First-principles data

Task: estimate the hybrid DFT (HSE06) result for Ti2GeO5 (Pmmn).
Answer: magnetization M 0.00 μB/atom

Task: estimate the DFT (r2SCAN) result for GaSnO2 (R-3m).
Answer: formation energy from the elements -1.52 eV/atom

Task: estimate the r²SCAN+rVV10 result for amorphous HfTaOx (Hf:Ta = 65:35) (remark: a learned potential made the glass).
Answer: constant-volume specific heat (harmonic approximation, 100 K) 0.118 J/g·K, constant-volume specific heat (harmonic approximation, 150 K) 0.174 J/g·K, constant-volume specific heat (harmonic approximation, 200 K) 0.218 J/g·K, constant-volume specific heat (harmonic approximation, 250 K) 0.251 J/g·K, constant-volume specific heat (harmonic approximation, 300 K) 0.276 J/g·K and constant-volume specific heat (harmonic approximation, 400 K) 0.309 J/g·K

Task: estimate the r²SCAN+U+rVV10 result for TlBiVI6 (P312).
Answer: ab-plane effective electron mass 0.98 m_e and electron effective mass along c 0.63 m_e

Task: estimate the DFT (r2SCAN) result for La3Ni4Ge4 (Immm).
Answer: centroid of the La-projected phonon DOS 99 cm-1, centroid of the Ni-projected phonon DOS 143 cm-1 and centroid of the Ge-projected phonon DOS 161 cm-1

Q: What does DFT (PBEsol) give for YIn2GaN4 (Pmm2)?
A: The B_0 is 135 GPa.

Task: estimate the r²SCAN+U result for delafossite platinum cobaltate.
Answer: free-carrier plasma frequency 4.88 eV, v_F,rms 10.4 ×10⁵ m/s, λ × ρ_0 22.0 ×10⁻¹⁶ Ω m², max. plasma freq. 5.98 eV and resistivity scaling figure of merit ρλ for the best axis 14.7 ×10⁻¹⁶ Ω m²

Q: What does DFT (r2SCAN) give for lithium triniobate(0 0 1) (P21/c) (O termination above O)?
A: The energy of occupied surface states above the valence band maximum is 0.18 eV and the half the trace of the surface stress tensor (tensile positive) is 0.1 N/m.

Task: estimate the DFT (r2SCAN) result for Ag6SiO4(SeO4) (I41/amd).
Answer: B_0 83 GPa

Q: What does hybrid DFT (HSE06) give for the V_Li defect in α-pentalithium aluminate (8c (0.14, 0.1, 0.39)) (remark: further charges may be stable)?
A: The (-/0) level relative to the valence band maximum is 1.00 eV and the (-/0) level's depth below the conduction band minimum is 5.63 eV.

Task: estimate the DFT (PBEsol) result for FeGaSi (F-43m).
Answer: minimum optical phonon frequency ω_min at the Γ point (imaginary modes negative) 234.1 cm-1

Q: What does r²SCAN+U give for Tl5U2Br12 (C2/m)?
A: The 6s-projected local density of states at the Fermi level per eV per thallium atom is 0.007, the 6p-projected local density of states at the Fermi level per eV per thallium atom is 0.004, the 6d-projected local density of states at the Fermi level per eV per uranium atom is 0.025, the 5f-projected local density of states at the Fermi level per eV per uranium atom is 3.21 and the 4p-projected local density of states at the Fermi level per eV per bromine atom is 0.046.

Task: estimate the r²SCAN+rVV10 with HSE06 band edges result for the Sb_Te defect in beta-tellurium dioxide (Pbca) (at the allowed chemical potentials that minimize its formation energy).
Answer: defect formation energy at the valence band maximum (q = +1) 0.20 eV, defect formation energy at the valence band maximum (q = 0) 1.30 eV and defect formation energy at the valence band maximum (q = -1) 2.48 eV

Task: estimate the hybrid DFT (HSE06) result for Ba2ZnTeO6 (R-3m).
Answer: optical permittivity ε_opt 3.75, index of refraction 1.94, optical anisotropy Δn 0.016, sub-bandgap reflectance 0.102 and electronic polarizability α_e 16.1 Å³ per formula unit

Q: What does DFT (r2SCAN) give for CrNi14Cu (P4/mmm)?
A: The maximum ρλ over the transport axes is 10.0 ×10⁻¹⁶ Ω m² and the spin polarization P of the electric current is 21 %.

Q: What does DFT (r2SCAN) give for MgIn5O8 (F-43m)?
A: The mean atomic volume is 13.5 Å³/atom.

Task: estimate the DFT (r2SCAN) result for Lu8C3N (R-3m).
Answer: mass density 10.06 g/cc, ⟨d_NN⟩ 2.389 Å, unit-cell edge length a 6.928 Å, lattice parameter c 17.28 Å and mean Lu–neighbor distance (3 nearest neighbors) 2.391 Å

Task: estimate the r²SCAN+rVV10 result for amorphous Si55H45 at 1.650 g/cm³ (remark: a learned potential made the glass).
Answer: E-modulus 37.411 GPa, average coordination number 3.979, average bond distance 2.349 Å, formation energy E_f 0.157 eV/atom and hydrostatic pressure P -0.035 GPa

Task: estimate the DFT (r2SCAN) result for Y4AgZn3 (P4/mmm).
Answer: principal EFG component V_zz at the Ag site -1.60 ×10²¹ V/m² and asymmetry parameter η of the Ag EFG tensor 0.00

Task: estimate the DFT (r2SCAN) result for LiMnSnS4 (Imma).
Answer: d_NN(Li–S) 2.40 Å, d_NN(Mn–S) 2.40 Å and d_NN(Sn–S) 2.53 Å

Q: What does DFT (r2SCAN) give for PdPt9Ga2 (P4/mmm)?
A: The average interband dielectric loss factor ε″ over the 800–2500 nm band is 60.

Q: What does r²SCAN+rVV10 give for C21H15NO8 (P1)?
A: The electron effective mass m_n* (density of states) is 7.3 m_e, the CB effective density of states at 300 K is 4.9e+20 cm^-3, the energy separation between the two lowest conduction bands is 0.06 eV, the effective mass of a hole (m*_h) is 2.5 m_e, the density-of-states mass m_d* for holes is 4.8 m_e and the N_v at 300 K is 2.6e+20 cm^-3.

Q: What does DFT (r2SCAN) give for Mg3CuAu6 (P21/m)?
A: The d_NN(Cu–Au) is 2.63 Å, the d_NN(Mg–Au) is 2.71 Å and the first-neighbor distance r(Au–Au) is 2.81 Å.

Task: estimate the DFT (r2SCAN) result for MgHf2Pd3 (P4/mmm).
Answer: average Bader volume per Mg atom 6.0 Å^3, average Bader volume per Hf atom 13.8 Å^3 and average Bader volume per Pd atom 24.1 Å^3